Si2Te3 (P-31m) | r²SCAN+rVV10 | bulk modulus B_0: 32 GPa
Ni7GaAs2 (100) surface (I4/mmm, #139), film thickness 7.2 Å | LDA (remark: doubtful: the cells may differ in a second way, such as a distortion that only some of them made, so their differences needn't come from the stated change) | average DOS within approximately ±0.2 eV of the Fermi level: 0.918 states/eV per atom
rhombohedral Al4C3 (R-3m), C vacancy, site 6c at 0 0 0.22 | HSE06 (remark: further charges may be stable) | (+1/+2) double donor level above the valence band: 1.55 eV | (+1/+2) double donor level below the conduction band: 0.61 eV | (0/+1) donor level above the valence band: 1.82 eV | (0/+1) donor level below the conduction band: 0.34 eV
V2CGe (P63/mmc, #194), at 3 GPa | WC | atomic volume: 11.5 A^3/atom